Computed values

When RhAsP in P21/c is calculated with r²SCAN, the conventional cell volume is 195.4 Å³ and the number of formula units Z is 4.

We ran GGA-PBE on Ti3CN2 in P-3m1 and found that its unit cell volume (Z = 1) is 58.65 Å³ and its volume per atom is 9.775 Å³.

When rock-salt mercury telluride in Fm-3m is calculated with r2SCAN+rVV10, the unit-cell volume (8 atoms) is 220.9 Å³.

When cubic VCo2Si in Fm-3m is calculated with GGA-PBE (remark: doubtful), the cell volume is 183.3 Å³ and the number of formula units Z is 4.

We ran GGA-PBEsol on rhombohedral Cd3ZnTe3Se in R3m and found that its unit cell volume (hexagonal axes) is 743.0 Å³ and its number of atoms in the cell is 24.

When diaspore (aluminium oxyhydroxide) is calculated with RPBE, the unit cell volume (Z = 4) is 125.4 Å³.

When tetragonal ZnAgTi2 in P4/mmm is calculated with MACE-MPA-0 (machine-learned potential), the conventional cell volume is 65.97 Å³ and the number of atoms in the cell is 4.

When monoclinic CuCs2AsO4 in P21/m is calculated with r²SCAN, the cell volume V is 339.0 Å³ and the number of atoms in the cell is 16.

When tetragonal Ga2Co2Sr in I4/mmm is calculated with GGA-PBEsol, the cell volume V (10 atoms) is 173.3 Å³ and the volume per atom is 17.33 Å³.

We ran MS0 on hexagonal Nb6As5P in P-62m and found that its unit cell volume (12 atoms) is 204.1 Å³.

When orthorhombic TlNa5Se4 in I222 is calculated with r2SCAN+rVV10, the unit cell volume (Z = 2) is 547.8 Å³.

We ran r²SCAN on orthorhombic CoNbB3 in Cmcm and found that its cell volume (20 atoms) is 173.0 Å³.